DFT results

[HSE] Rb2KMoCl6 (Fm-3m): volume of the unit cell (Z = 4) = 1260 Å³
[GGA-PBE] AuCu3-type YIn3 (Pm-3m): volume of the unit cell = 100.7 Å³, number of formula units Z = 1, volume per atom = 25.18 Å³
[r²SCAN] Hf₂O (P-3m1) (remark: doubtful: two programs disagree under PBEsol): volume of the unit cell = 45.46 Å³, number of atoms in the cell = 3
[r²SCAN] AgZnBi (C2/m): volume of the unit cell (12 atoms) = 273.1 Å³, volume per atom = 22.75 Å³
[r2SCAN+U] Co₅(P₂O₇)₄ (P-1): volume of the unit cell = 544.1 Å³, number of formula units Z = 1
[r²SCAN] K₂NiP₂ (Cmcm): volume of the unit cell (Z = 4) = 487.8 Å³, volume per atom = 24.39 Å³
[optB86b-vdW] CsCl-type TlBr: volume of the unit cell (Z = 1) = 62.11 Å³
[GGA-PBEsol] SnGe₂Te₃ (Cm): volume of the unit cell (Z = 2) = 332.1 Å³
[r²SCAN] In₅Ga₃P₄As₄ (Cm): volume of the unit cell = 795.2 Å³, number of formula units Z = 2
[r2SCAN+rVV10] C12H8N2O4Pd (P21/c): volume of the unit cell (54 atoms) = 521.1 Å³
[GGA-PBE] rock-salt SnS (Fm-3m): volume of the unit cell (8 atoms) = 199.8 Å³
[GGA-PBEsol] Ta₂HfC₃ (I4/mmm): volume of the unit cell = 135.9 Å³, number of atoms in the cell = 12, volume per atom = 11.32 Å³